Computed values

At the r2SCAN meta-GGA level, LaRh2Ge2 (space group I4/mmm) shows a resistivity times mean free path along worst axis of 23.1 ×10⁻¹⁶ Ω m².
At the r2SCAN meta-GGA level, tetragonal La₂Zn₃Ga₅ intermetallic (space group P4̄m2) shows a resistivity times mean free path along worst axis of 33.5 ×10⁻¹⁶ Ω m².
At the r2SCAN meta-GGA level, tetragonal TaZn intermetallic (space group P4/mmm) shows a resistivity times mean free path along worst axis of 17.0 ×10⁻¹⁶ Ω m².
According to r²SCAN+rVV10, orthorhombic La₃PtBi intermetallic (space group Pnma) has a resistivity times mean free path along worst axis of 76.4 ×10⁻¹⁶ Ω m².
At the r2SCAN meta-GGA level, hexagonal C₂SV₄Zn (space group P6̄m2) shows a resistivity times mean free path along worst axis of 14.0 ×10⁻¹⁶ Ω m².
According to r2SCAN meta-GGA, tetragonal MnPdAu₂ intermetallic (space group P4/mmm) has a resistivity times mean free path along worst axis of 13.2 ×10⁻¹⁶ Ω m² and a spin polarisation of current of 47 %.
According to r2SCAN meta-GGA, orthorhombic calcium rhodium phosphide Ca₃Rh₂P₂ (space group Pbcm) has a resistivity times mean free path along worst axis of 286 ×10⁻¹⁶ Ω m².
At the r2SCAN meta-GGA level, tetragonal Sc₅RhCu₄ intermetallic (space group P4/mmm) shows a resistivity times mean free path along worst axis of 14.4 ×10⁻¹⁶ Ω m².
At the r2SCAN meta-GGA level, trigonal LiMgPd₂Al₂ intermetallic (space group P3̄m1) shows a resistivity times mean free path along worst axis of 13.8 ×10⁻¹⁶ Ω m².
At the r2SCAN meta-GGA level, tetragonal palladium indium phosphide Pd₇InP₂ (space group I4/mmm) shows a resistivity times mean free path along worst axis of 18.6 ×10⁻¹⁶ Ω m².
At the r2SCAN meta-GGA level, ScRu2Si2 (space group I4/mmm) shows a resistivity times mean free path along worst axis of 15.0 ×10⁻¹⁶ Ω m².
According to r2SCAN meta-GGA, TiV2Au (space group Ama2) has a resistivity times mean free path along worst axis of 21.7 ×10⁻¹⁶ Ω m².
At the r2SCAN meta-GGA level, orthorhombic Pd₃Au₂Sn intermetallic (space group Cmmm) shows a resistivity times mean free path along worst axis of 18.0 ×10⁻¹⁶ Ω m².
According to r2SCAN meta-GGA, monoclinic iridium selenide IrSe₂ (space group C2/m) has a resistivity times mean free path along worst axis of 94.1 ×10⁻¹⁶ Ω m².
According to r2SCAN meta-GGA, tetragonal MgCu₅Ga₂ intermetallic (space group P4/mmm) has a resistivity times mean free path along worst axis of 11.0 ×10⁻¹⁶ Ω m².
According to r2SCAN meta-GGA, tetragonal hafnium nickel germanide Hf₂Ni₉Ge (space group P4/mmm) has a resistivity times mean free path along worst axis of 85.3 ×10⁻¹⁶ Ω m².
At the r2SCAN meta-GGA level, orthorhombic titanium aluminum nitride Ti₄AlN₂ (space group Cmcm) shows a resistivity times mean free path along worst axis of 44.1 ×10⁻¹⁶ Ω m².
According to r²SCAN+U, monoclinic calcium manganese iridium oxide Ca₂MnIrO₆ (space group C2/m) has a resistivity times mean free path along worst axis of 373 ×10⁻¹⁶ Ω m² and a spin polarisation of current of 100 %.
According to r2SCAN meta-GGA, tetragonal N₄Pa₃Se (space group P4/mmm) has a resistivity times mean free path along worst axis of 148 ×10⁻¹⁶ Ω m² and a spin polarisation of current of 100 %.
According to r2SCAN meta-GGA, tetragonal Rh₃Pd intermetallic (space group P4/mmm) has a resistivity times mean free path along worst axis of 5.50 ×10⁻¹⁶ Ω m².
According to r2SCAN meta-GGA, rhombohedral B₂O₆ScSr (space group R3̄) has a resistivity times mean free path along worst axis of 154 ×10⁻¹⁶ Ω m² and a spin polarisation of current of -100 %.
According to r2SCAN meta-GGA, monoclinic Mg₂Ag₅Au₅ intermetallic (space group C2/m) has a resistivity times mean free path along worst axis of 13.2 ×10⁻¹⁶ Ω m².
According to r2SCAN meta-GGA, tetragonal Mg₃MnPd₁₂ intermetallic (space group P4/mmm) has a resistivity times mean free path along worst axis of 10.9 ×10⁻¹⁶ Ω m² and a spin polarisation of current of 1 %.
At the r2SCAN meta-GGA level, orthorhombic WRh₂Ir intermetallic (space group Amm2) shows a resistivity times mean free path along worst axis of 12.3 ×10⁻¹⁶ Ω m².
At the r2SCAN meta-GGA level, SrRhN (space group P42/mmc) shows a resistivity times mean free path along worst axis of 82.4 ×10⁻¹⁶ Ω m².
At the r2SCAN meta-GGA level, rhombohedral Sc₂Ni₉In intermetallic (space group R3̄m) shows a resistivity times mean free path along worst axis of 21.5 ×10⁻¹⁶ Ω m² and a spin polarisation of current of 10 %.
According to r2SCAN meta-GGA, Sr2Co2P2N (space group C2/m) has a resistivity times mean free path along worst axis of 224 ×10⁻¹⁶ Ω m².
According to r2SCAN meta-GGA, orthorhombic scandium aluminum silicide ScAlSi (space group Pnma) has a resistivity times mean free path along worst axis of 35.7 ×10⁻¹⁶ Ω m².
At the r2SCAN meta-GGA level, monoclinic V₂Ni₆Pd intermetallic (space group C2/m) shows a resistivity times mean free path along worst axis of 18.7 ×10⁻¹⁶ Ω m².
At the r2SCAN meta-GGA level, Ca2Pt4Ga3Ge (space group P-4m2) shows a resistivity times mean free path along worst axis of 35.4 ×10⁻¹⁶ Ω m².
At the r2SCAN meta-GGA level, hexagonal americium platinum boride AmPt₆B₂ (space group P6/mmm) shows a resistivity times mean free path along worst axis of 20.5 ×10⁻¹⁶ Ω m².
At the r2SCAN meta-GGA level, Pd3AuAl4 (space group R3) shows a resistivity times mean free path along worst axis of 19.7 ×10⁻¹⁶ Ω m².